DFT results

- monoclinic Sr-Ca-Ag-Zn compound Sr5CaAg4Zn2 in C2/m, no. 12: HSE12 cell volume V 726.3 Å³, number of formula units Z 2
- monoclinic BaI2·2H2O in C2/c, no. 15: r2SCAN meta-GGA unit cell volume 679.0 Å³, number of atoms in the cell 36
- Ag4Cd2SnGeS8 in Pm: r2SCAN meta-GGA unit cell volume (16 atoms) 380.2 Å³
- tetragonal Ti-Ta-Pd compound Ti6TaPd9 in P4mm, no. 99: r2SCAN meta-GGA unit cell volume (Z = 1) 249.9 Å³, volume per atom 15.62 Å³
- cubic Sc-Ru-Zn compound ScRuZn4 in F-43m, no. 216: r2SCAN meta-GGA volume of the unit cell 343.7 Å³, number of atoms in the cell 24
- tetragonal strontium lead sulfide (SrPbS2) in P4/mmm, no. 123: DFT-LDA volume of the unit cell 101.8 Å³, number of formula units Z 1
- monoclinic copper tin fluoride (CuSnF6) in C2/c, no. 15: r2SCAN meta-GGA cell volume 409.3 Å³, number of atoms in the cell 32, volume per atom 12.79 Å³
- monoclinic cadmium phosphide (CdP4) in P21/c, no. 14: revPBE+D3 unit-cell volume (10 atoms) 195.0 Å³
- rocksalt NpSb: MACE-MPA-0 (machine-learned potential) cell volume V 242.0 Å³, number of formula units Z 4
- Ge2Sn in I4/mmm: rev-vdW-DF2 volume of the unit cell (Z = 2) 130.9 Å³
- 2H-MoS2 in P63/mmc: r2SCAN+rVV10 unit-cell volume 109.3 Å³, number of atoms in the cell 6
- triclinic yttrium scandium thallium selenide (YScTl2Se4) in P1, no. 1: r2SCAN meta-GGA cell volume 664.1 Å³, number of atoms in the cell 24
- orthorhombic Hf7B6C3 in Cmmm, no. 65: r2SCAN meta-GGA unit cell volume (Z = 2) 374.4 Å³, volume per atom 11.70 Å³
- hexagonal Hf-Au-Cu-Zn compound Hf3AuCu2Zn3 in P-62m, no. 189: MACE-MPA-0 (machine-learned potential) (remark: doubtful: it relaxed to a cell whose proportions differ from the given one's by over 8%) volume of the unit cell 150.9 Å³, number of formula units Z 1
- tetragonal barium copper arsenide (BaCu6As4) in I4/mmm, no. 139: r2SCAN meta-GGA unit cell volume (Z = 2) 393.4 Å³
- CaInAl in P-62m: r2SCAN meta-GGA volume of the unit cell 224.0 Å³, number of atoms in the cell 9
- orthorhombic vanadium telluride (V3Te2) in Fmmm, no. 69: rev-vdW-DF2 (remark: doubtful: it relaxed to a cell whose proportions differ from the given one's by over 8%) unit cell volume 383.5 Å³, number of formula units Z 4, volume per atom 19.18 Å³
- monoclinic YCd4O(BO3)3 in Cm, no. 8: PBE0 unit cell volume (36 atoms) 429.5 Å³, volume per atom 11.93 Å³
- rocksalt ScSe in Fm-3m, no. 225: r2SCAN meta-GGA unit cell volume 162.8 Å³, number of atoms in the cell 8, volume per atom 20.35 Å³
- trigonal ordered InP0.25As0.75 in P3m1, no. 156: GFN1-xTB (tight binding) cell volume V (8 atoms) 221.3 Å³
- AgPbZn2O4 in I-42m: r2SCAN meta-GGA unit cell volume 233.1 Å³, number of formula units Z 2
- cubic Ba-Pd-Zn compound BaPdZn3 in Pm-3m, no. 221: r2SCAN meta-GGA volume of the unit cell 117.0 Å³, number of formula units Z 1
- MgZn2O3 in C222: rigid-ion Morse (force field) conventional cell volume (Z = 4) 283.4 Å³
- FePO4 in Cmcm: MACE-MPA-0 (machine-learned potential) unit cell volume 271.1 Å³, number of atoms in the cell 24, volume per atom 11.29 Å³